DFT results

Er2Au (Pnma) / r2SCAN / bulk modulus: 73 GPa
Cl1 O3 Se1 Yb1 (Pnma) / r2SCAN / gap slope with pressure: 16.5 meV/GPa / theoretical gap slope with log volume: -0.62 eV / theoretical least direct gap slope with log volume: -0.63 eV / log moment slope with log volume: -0.02 / hydrostatic bulk modulus: 37.5 GPa
ordered Ba₀.₅Ca₀.₅N₆ (Pm) / SCAN+rVV10 (remark: doubtful) / hole mass (harmonic mean over directions): 4.091 m_e
Au1 Ba4 Ir1 (C2/c) / r2SCAN+rVV10 / resistivity times mean free path along worst axis: 64.2 ×10⁻¹⁶ Ω m² / spin polarisation of current: -12 %
Pd6BiSe (R-3m) / r2SCAN / bulk modulus: 139 GPa
K5CaCu5O6 (C2/m) / r2SCAN+U / bulk modulus: 43 GPa
Ho2Se3 (Fddd) / r2SCAN+rVV10 (remark: 4f levels left out) / energy above hull: 0.0 meV/atom / density: 6.76 g/cm³
Na9 Sn4 (P6₃/mmc) / r2SCAN / resistivity times mean free path along worst axis: 108 ×10⁻¹⁶ Ω m²
NaLi6Pb8Cl24 (C2) / HSEsol / theoretical band gap with spin-orbit coupling: 1.53 eV / density: 4.00 g/cm³ / energy above competing phases: 63 meV/atom
brannerite-type magnesium metavanadate / r2SCAN / bulk modulus: 59 GPa
Ag1 Ga1 Sr1 Zn2 (Imm2), at the lattice parameters of SrMgZn₂Ga / HISS / theoretical band gap: 0.00 eV
tetragonal AgGaS₂(101)/tetragonal InGaAs₂(100) [zincblende (110)], fit 4 / r2SCAN+rVV10 / work of separation: 0.861 J/m² / shortest distance across: 2.47 Å / interface dipole: 0.453 eV
Co4Si (I4/m) / r2SCAN / elastic constant (C16): -67.7 GPa
YSb2 (C2/m) / r2SCAN+rVV10 / permittivity at 633 nm (ε1): 2.8 / permittivity at 633 nm (ε2): 12
Br3 I1 Pa1 (C2/m) / r2SCAN+rVV10 shifted to the HSE06 gap / refractive index at long wavelengths: 1.91 / electronic permittivity: 3.63 / refractive index at 589 nm: 1.95 / birefringence at long wavelengths: 0.099 / birefringence at 589 nm: 0.111 / onset of direct absorption at 1 per μm: 3.11 eV
LaIrP2 (R-3m) / r2SCAN / energy of formation: -1.22 eV per atom
AgMg15Si16O48 (Cmm2) / HSEsol / theoretical band gap: 1.99 eV
Ga1 S2 (P-1) / r2SCAN+rVV10 / mean Bader charge (Ga): 1.30 e / mean Bader charge (S): -0.65 e
Ag1 Cl6 Li2 Tl1 (R3), Ti_Tl defect, 1/4 substitution / r2SCAN+D3(BJ)-ATM / substitution energy: -3.87 eV
HoGa₂ (holmium digallide) (P6/mmm), (0001)-oriented surface, top layer Ho, then 2 Ga and, on the other side, top layer 2 Ga, then Ho / r2SCAN / mean surface energy: 1.64 J/m² / mean tensile surface stress averaged over directions: -1.8 N/m
Ca3 Ni4 Si2 (C2/m) / r2SCAN / permittivity at 633 nm (ε1): -1.9 / permittivity at 633 nm (ε2): 13
Ag3 Ga8 La3 (Immm) / r2SCAN / elastic constant (C44): 46.8 GPa / elastic constant (C55): 36.5 GPa / elastic constant (C66): 68.2 GPa
Ni2PdSn (P63/mmc) / HSEsol / density of states within about 0.2 eV of the Fermi level: 0.390 states/eV per atom
perovskite YGaO3 (Pnma), neutral Ga vacancy, Ga-rich / r2SCAN / unrelaxed formation energy: 10.68 eV / change of net moment: 1 μB
ordered Cs₀.₅Li₀.₅CaReO₅ (P4/nmm) / r2SCAN / bulk modulus: 39 GPa
Ga3 Ni1 Y2 (P3m1) / r2SCAN / energy of formation: -0.69 eV per atom
Ag1 Au1 Ti2 (P4mm) / r2SCAN / states at the Fermi level per eV per atom of its element (Ti 3d): 0.65 / states at the Fermi level per eV per atom of its element (Ag 4d): 0.028 / states at the Fermi level per eV per atom of its element (Au 5d): 0.050
La4NBrCl4 (C2/m) / r2SCAN+rVV10 / permittivity at 633 nm (ε1): -0.95 / permittivity at 633 nm (ε2): 5.1
Cd1 Te6 Zn5 (Pmm2) / r2SCAN / lowest optical phonon at the zone centre (negative if imaginary): 34.30 cm⁻¹ / mean lattice thermal conductivity at 300 K: 8.310 W/(m K) / mean lattice thermal conductivity at 300 K with a single isotope of each element: 8.525 W/(m K)
Co1 H1 P1 Sr1 (P4/nmm) / r2SCAN / spin polarisation of current: 40 %
Br1 F2 Rb1 (R-3m), under biaxial strain of -2.25% in the (0001) plane, other dimensions fixed / r2SCAN / lowest optical phonon at the zone centre (negative if imaginary): 72.05 cm⁻¹ / mean electronic relative permittivity: 2.162 / long-wavelength refractive index (mean over directions): 1.470 / birefringence (extraordinary less ordinary index): 0.206
Ir6 Mn1 Ti5 (P2/m) / r2SCAN / nearest neighbours (Ti–Ir): 2.63 Å / nearest neighbours (Mn–Ir): 2.69 Å